Calculated properties

Compound, Symmetry, Method, Result
PbGa2O4, Ama2, DFT (r2SCAN), elastic constant C11 113 GPa; elastic constant C12 41.5 GPa; elastic constant C13 37.2 GPa; elastic constant C22 105 GPa; elastic constant C23 43.7 GPa; elastic constant C33 142 GPa
TaNi3, P21/m, DFT (r2SCAN), elastic constant C46 -13.8 GPa
Ag1 Bi2 Nb1 O6, "P2₁/c, no. 14", DFT (r2SCAN), elastic constant C11 183 GPa; elastic constant C12 49.5 GPa; elastic constant C13 78.2 GPa; elastic constant C22 70.3 GPa; elastic constant C23 55.8 GPa; elastic constant C33 147 GPa
I6 O1 Sr4, "P6₃mc, no. 186", r2SCAN+rVV10, elastic constant C11 48.3 GPa; elastic constant C12 21.5 GPa; elastic constant C13 18.6 GPa; elastic constant C33 46.8 GPa; elastic constant C44 12.4 GPa
C₁₆H₁₂N₂NiO₅, "P1̄, no. 2", r2SCAN+rVV10, elastic constant C45 -6.7 GPa; elastic constant C46 -3.3 GPa; elastic constant C56 0.9 GPa
C₁₂H₈O₄Pb, "C2/c, no. 15", r2SCAN+rVV10, elastic constant C46 4.7 GPa
B3 H4 Na3 O8, "Cc, no. 9", DFT (r2SCAN), elastic constant C46 -2.9 GPa
C12H10BiBr3N2, P-1, r2SCAN+rVV10, elastic constant C11 70.6 GPa; elastic constant C12 39.3 GPa; elastic constant C13 4.3 GPa; elastic constant C22 38.0 GPa; elastic constant C23 5.4 GPa; elastic constant C33 16.5 GPa
Al1 La2 Pd4 Si3, "P4̄m2, no. 115", DFT (r2SCAN), elastic constant C11 190 GPa; elastic constant C12 74.8 GPa; elastic constant C13 105 GPa; elastic constant C33 169 GPa; elastic constant C44 63.7 GPa; elastic constant C66 29.3 GPa
Ag1 La1 Mg4, "P6̄2m, no. 189", DFT (r2SCAN), elastic constant C11 62.0 GPa; elastic constant C12 30.9 GPa; elastic constant C13 41.0 GPa; elastic constant C33 64.6 GPa; elastic constant C44 36.4 GPa
Mg3 Ni2, "R3̄, no. 148", DFT (r2SCAN), elastic constant C15 -5.0 GPa
Ag1 Fe1 Ge2 O6, "C2/c, no. 15", r2SCAN+U, elastic constant C46 0.7 GPa